With r2SCAN with HSE06 band edges, we obtain for S on P's site in hexagonal Li3P (P63/mmc) (in the growth that favours it most) a formation energy E_f of the defect with charge +1 for a Fermi level at the top of the valence band of -0.95 eV and a formation energy E_f of the defect with charge 0 for a Fermi level at the top of the valence band of 0.31 eV. Calculations on a S-on-O antisite (S_O) in Dy2OS2 (Pnma) (at the chemical potential limit most favorable to the defect) with r2SCAN with HSE06 band edges (remark: further charges may be stable) yield a formation energy E_f of the defect with charge 0 for a Fermi level at the top of the valence band of 1.80 eV. With r2SCAN with HSE06 band edges, we obtain for a vacant Sn site (Vac_Sn) in cubic SnO2 (Pa-3) (at the chemical potential limit most favorable to the defect) (remark: further charges may be stable) a formation energy E_f of the defect with charge -2 for a Fermi level at the top of the valence band of 12.61 eV, a formation energy E_f of the defect with charge -3 for a Fermi level at the top of the valence band of 14.74 eV and a formation energy E_f of the defect with charge -4 for a Fermi level at the top of the valence band of 16.84 eV. Calculations on Ag on Ba's site in Ba4AgAuO6 (Cmcm) (site 8e at 0.35 0 0, in the growth that favours it most) with r2SCAN with HSE06 band edges yield a formation energy E_f of the defect with charge 0 for a Fermi level at the top of the valence band of 1.86 eV, a formation energy E_f of the defect with charge -1 for a Fermi level at the top of the valence band of 2.52 eV, a formation energy E_f of the defect with charge -2 for a Fermi level at the top of the valence band of 5.00 eV and a formation energy E_f of the defect with charge -3 for a Fermi level at the top of the valence band of 7.07 eV. Calculations on an As substitutional on S (As_S) in Sr2P2S6 (P2_1/c) (4e site at (0.28, 0.69, 0.96), most favorable growth conditions for the defect) with r2SCAN with HSE06 band edges yield a formation energy E_f of the defect with charge +2 for a Fermi level at the top of the valence band of -0.24 eV, a formation energy E_f of the defect with charge +1 for a Fermi level at the top of the valence band of 0.20 eV, a formation energy E_f of the defect with charge 0 for a Fermi level at the top of the valence band of 1.59 eV and a formation energy E_f of the defect with charge -1 for a Fermi level at the top of the valence band of 3.51 eV. With r2SCAN with HSE06 band edges, we obtain for interstitial Ag in Ag2Ta4O11 (R-3c) (in equilibrium with the phases into which the crystal would decompose) a formation energy E_f of the defect with charge +1 for a Fermi level at the top of the valence band of -0.55 eV and a formation energy E_f of the defect with charge -1 for a Fermi level at the top of the valence band of 6.97 eV. Calculations on Li on Cd's site in Cd2ZnTe3 (Cc) (site 4a at 0 0.08 0, in the growth that favours it most) with r2SCAN+rVV10 with HSE06 band edges yield a formation energy E_f of the defect with charge +1 for a Fermi level at the top of the valence band of 1.61 eV, a formation energy E_f of the defect with charge 0 for a Fermi level at the top of the valence band of 0.91 eV and a formation energy E_f of the defect with charge -1 for a Fermi level at the top of the valence band of 0.96 eV. Calculations on a C substitutional on N (C_N) in CdGeN2 (I-42d) (chemical potential limit: equilibrium with host decomposition phases) with r2SCAN with HSE06 band edges yield a formation energy E_f of the defect with charge +3 for a Fermi level at the top of the valence band of 2.46 eV, a formation energy E_f of the defect with charge +2 for a Fermi level at the top of the valence band of 2.61 eV, a formation energy E_f of the defect with charge 0 for a Fermi level at the top of the valence band of 3.12 eV and a formation energy E_f of the defect with charge -1 for a Fermi level at the top of the valence band of 4.60 eV. Calculations on a Cl substitutional on Se (Cl_Se) in AgBiP2Se6 (R-3) (at (0.0, 0.37, 0.63), Wyckoff 18f, defect E_form minimized over allowed chemical potentials) with r2SCAN+rVV10 with HSE06 band edges (remark: further charges may be stable) yield a formation energy E_f of the defect with charge +1 for a Fermi level at the top of the valence band of 0.09 eV and a formation energy E_f of the defect with charge -1 for a Fermi level at the top of the valence band of 1.74 eV. With r2SCAN with HSE06 band edges, we obtain for a W interstitial (W_i) in strontium tungsten nitride Sr3WN4 (Pmn2_1) (at the chemical potential limit most favorable to the defect) (remark: further charges may be stable) a formation energy E_f of the defect with charge +2 for a Fermi level at the top of the valence band of 2.44 eV, a formation energy E_f of the defect with charge +1 for a Fermi level at the top of the valence band of 4.28 eV and a formation energy E_f of the defect with charge 0 for a Fermi level at the top of the valence band of 6.66 eV. Calculations on a N substitutional on O (N_O) in Ba4Nb2TeO12 (R3m) (9b site (0.17, 0.83, 0.33), under growth conditions most favorable to the defect) with r2SCAN with HSE06 band edges yield a formation energy E_f of the defect with charge +2 for a Fermi level at the top of the valence band of 2.26 eV, a formation energy E_f of the defect with charge +1 for a Fermi level at the top of the valence band of 3.31 eV, a formation energy E_f of the defect with charge 0 for a Fermi level at the top of the valence band of 4.61 eV and a formation energy E_f of the defect with charge -1 for a Fermi level at the top of the valence band of 6.19 eV. With r2SCAN+rVV10 with HSE06 band edges, we obtain for N on S's site in 3R-MoSeS (R3m) (in the growth that favours it most) a formation energy E_f of the defect with charge 0 for a Fermi level at the top of the valence band of 1.75 eV and a formation energy E_f of the defect with charge -1 for a Fermi level at the top of the valence band of 1.83 eV. Calculations on a Se interstitial (Se_i) in Mg3Te2Se (Cc) (at the chemical potential limit most favorable to the defect) with r2SCAN+rVV10 with HSE06 band edges yield a formation energy E_f of the defect with charge +2 for a Fermi level at the top of the valence band of 1.41 eV, a formation energy E_f of the defect with charge +1 for a Fermi level at the top of the valence band of 1.45 eV, a formation energy E_f of the defect with charge 0 for a Fermi level at the top of the valence band of 2.00 eV, a formation energy E_f of the defect with charge -1 for a Fermi level at the top of the valence band of 4.47 eV and a formation energy E_f of the defect with charge -2 for a Fermi level at the top of the valence band of 6.72 eV. Calculations on a H interstitial defect (H_i) in AgCuCdSnSe4 (I-4) (at the chemical potential limit most favorable to the defect) with r2SCAN+rVV10 with HSE06 band edges yield a formation energy E_f of the defect with charge +1 for a Fermi level at the top of the valence band of 0.96 eV, a formation energy E_f of the defect with charge 0 for a Fermi level at the top of the valence band of 1.57 eV and a formation energy E_f of the defect with charge -1 for a Fermi level at the top of the valence band of 2.40 eV. With r2SCAN+rVV10 with HSE06 band edges, we obtain for a Li substitutional on Mg (Li_Mg) in ordered Mg0.5Cd0.5Te (R3m) (at the chemical potential limit most favorable to the defect) a formation energy E_f of the defect with charge +1 for a Fermi level at the top of the valence band of 1.63 eV, a formation energy E_f of the defect with charge 0 for a Fermi level at the top of the valence band of 1.20 eV and a formation energy E_f of the defect with charge -1 for a Fermi level at the top of the valence band of 1.31 eV. With r2SCAN with HSE06 band edges, we obtain for a vacant P site (Vac_P) in ordered CdSiAs0.5P1.5 (C2) (4c site at fractional coordinates (0.25, 0.24, 0.3), growth optimized for forming this defect) (remark: further charges may be stable) a formation energy E_f of the defect with charge -3 for a Fermi level at the top of the valence band of 7.66 eV. Calculations on a Li substitutional on Mg (Li_Mg) in ordered MgTe0.5Se0.5 (Cm) (2a site, fractional coordinates 0.75, 0, 0.21, growth limit where the defect forms most readily) with r2SCAN+rVV10 with HSE06 band edges (remark: further charges may be stable) yield a formation energy E_f of the defect with charge 0 for a Fermi level at the top of the valence band of 1.05 eV and a formation energy E_f of the defect with charge -1 for a Fermi level at the top of the valence band of 1.84 eV. Calculations on Ba on K's site in K2MgH4 (I4/mmm) (in equilibrium with the phases into which the crystal would decompose) with r2SCAN with HSE06 band edges yield a formation energy E_f of the defect with charge +1 for a Fermi level at the top of the valence band of -2.74 eV, a formation energy E_f of the defect with charge 0 for a Fermi level at the top of the valence band of 1.32 eV, a formation energy E_f of the defect with charge -1 for a Fermi level at the top of the valence band of 5.91 eV and a formation energy E_f of the defect with charge -2 for a Fermi level at the top of the valence band of 11.24 eV. Calculations on a vacant O site (Vac_O) in strontium gallium oxide SrGa2O4 (P2_1/c) (4e site at (0.45, 0.14, 0.47), most favorable growth conditions for the defect) with r2SCAN with HSE06 band edges (remark: further charges may be stable) yield a formation energy E_f of the defect with charge +2 for a Fermi level at the top of the valence band of -4.49 eV, a formation energy E_f of the defect with charge +1 for a Fermi level at the top of the valence band of -1.90 eV and a formation energy E_f of the defect with charge 0 for a Fermi level at the top of the valence band of 0.00 eV. With r2SCAN with HSE06 band edges, we obtain for N on Si's site in Ba3CaSi2 (Ibam) (in the growth that favours it most) (remark: further charges may be stable) a formation energy E_f of the defect with charge +1 for a Fermi level at the top of the valence band of 1.43 eV, a formation energy E_f of the defect with charge 0 for a Fermi level at the top of the valence band of 1.38 eV, a formation energy E_f of the defect with charge -1 for a Fermi level at the top of the valence band of 2.26 eV and a formation energy E_f of the defect with charge -2 for a Fermi level at the top of the valence band of 3.00 eV. Calculations on a C substitutional on As (C_As) in chalcopyrite BeSiAs2 (at the chemical potential limit most favorable to the defect) with r2SCAN with HSE06 band edges yield a formation energy E_f of the defect with charge 0 for a Fermi level at the top of the valence band of 2.37 eV and a formation energy E_f of the defect with charge -1 for a Fermi level at the top of the valence band of 2.42 eV. Calculations on an O interstitial (O_i) in barium zinc oxide BaZn2O3 (Immm) (at the chemical potential limit most favorable to the defect) with r2SCAN with HSE06 band edges yield a formation energy E_f of the defect with charge 0 for a Fermi level at the top of the valence band of 2.39 eV, a formation energy E_f of the defect with charge -1 for a Fermi level at the top of the valence band of 4.23 eV and a formation energy E_f of the defect with charge -2 for a Fermi level at the top of the valence band of 5.98 eV. Calculations on Mg on Y's site in hexagonal Y2O2S (P-3m1) (in the growth that favours it most) with r2SCAN with HSE06 band edges (remark: further charges may be stable) yield a formation energy E_f of the defect with charge 0 for a Fermi level at the top of the valence band of 2.27 eV and a formation energy E_f of the defect with charge -1 for a Fermi level at the top of the valence band of 2.78 eV. Calculations on a Sn substitutional on Sb (Sn_Sb) in Sb2Se3 (C2/m) (Wyckoff position 4i (0.11, 0, 0.45), at the chemical potential limit that most favours the defect) with r2SCAN+rVV10 with HSE06 band edges yield a formation energy E_f of the defect with charge +1 for a Fermi level at the top of the valence band of 0.30 eV and a formation energy E_f of the defect with charge -1 for a Fermi level at the top of the valence band of 0.54 eV. Calculations on a vacant S site (Vac_S) in ordered MgSe0.2S0.8 (I4/mmm) (4e site at (0, 0, 0.1), most favorable growth conditions for the defect) with r2SCAN with HSE06 band edges (remark: further charges may be stable) yield a formation energy E_f of the defect with charge +2 for a Fermi level at the top of the valence band of -3.44 eV, a formation energy E_f of the defect with charge +1 for a Fermi level at the top of the valence band of -1.21 eV and a formation energy E_f of the defect with charge 0 for a Fermi level at the top of the valence band of 1.42 eV. Calculations on a N substitutional on S (N_S) in ordered SrSe0.2S0.8 (C2/m) (Wyckoff position 4i (0.2, 0, 0.3), at the chemical potential limit that most favours the defect) with r2SCAN+rVV10 with HSE06 band edges (remark: further charges may be stable) yield a formation energy E_f of the defect with charge +2 for a Fermi level at the top of the valence band of 0.25 eV, a formation energy E_f of the defect with charge +1 for a Fermi level at the top of the valence band of 0.88 eV, a formation energy E_f of the defect with charge 0 for a Fermi level at the top of the valence band of 1.43 eV and a formation energy E_f of the defect with charge -1 for a Fermi level at the top of the valence band of 3.08 eV. With r2SCAN with HSE06 band edges, we obtain for holmium replacing sodium in Na$_3$AgO$_2$ (Ibam, #72) (4a site at x = 0, y = 0, z = 0.25, growth conditions giving the lowest defect formation energy) (remark: further charges may be stable) a formation energy E_f of the defect with charge +1 for a Fermi level at the top of the valence band of 2.98 eV and a formation energy E_f of the defect with charge 0 for a Fermi level at the top of the valence band of 5.07 eV. With r2SCAN+rVV10 with HSE06 band edges, we obtain for a vacant Zn site (Vac_Zn) in magnesium zinc telluride MgZn2Te3 (Cc) (4a site, fractional coordinates 0.0, 0.25, 0.5, growth limit where the defect forms most readily) (remark: further charges may be stable) a formation energy E_f of the defect with charge +2 for a Fermi level at the top of the valence band of 2.05 eV, a formation energy E_f of the defect with charge -1 for a Fermi level at the top of the valence band of 2.29 eV and a formation energy E_f of the defect with charge -2 for a Fermi level at the top of the valence band of 3.26 eV. Calculations on a Mo substitutional on vanadium (Mo_V) in sulvanite-type Cu3VSe4 (at the chemical potential limit most favorable to the defect) with r2SCAN with HSE06 band edges (remark: further charges may be stable) yield a formation energy E_f of the defect with charge +1 for a Fermi level at the top of the valence band of -0.69 eV, a formation energy E_f of the defect with charge 0 for a Fermi level at the top of the valence band of 0.35 eV and a formation energy E_f of the defect with charge -1 for a Fermi level at the top of the valence band of 2.34 eV. With r2SCAN with HSE06 band edges, we obtain for a Be interstitial (Be_i) in strontium beryllium nitride SrBe2N2 (I4/mcm) (at the chemical potential limit most favorable to the defect) (remark: further charges may be stable) a formation energy E_f of the defect with charge +2 for a Fermi level at the top of the valence band of -2.48 eV and a formation energy E_f of the defect with charge +1 for a Fermi level at the top of the valence band of 0.08 eV. With r2SCAN+rVV10 with HSE06 band edges, we obtain for a vanadium substitutional on Cu in copper mercury aluminum selenide CuHg2AlSe4 (I-4) (at the chemical potential limit most favorable to the defect) (remark: further charges may be stable) a formation energy E_f of the defect with charge +4 for a Fermi level at the top of the valence band of 1.07 eV, a formation energy E_f of the defect with charge +2 for a Fermi level at the top of the valence band of 0.26 eV and a formation energy E_f of the defect with charge +1 for a Fermi level at the top of the valence band of 0.99 eV. With r2SCAN+rVV10 with HSE06 band edges, we obtain for a Se-on-S antisite (Se_S) in ordered GeSe0.875S0.125 (P-1) (at the chemical potential limit most favorable to the defect) a formation energy E_f of the defect with charge 0 for a Fermi level at the top of the valence band of -0.02 eV.